Simulation summary

According to r²SCAN+U+rVV10, the (100) surface of Bi2CoO3(SO4) (Pbcm) (ending in half a plane of O over S, half a plane of O and 2 O) has a calculated gap at face of 2.99 eV.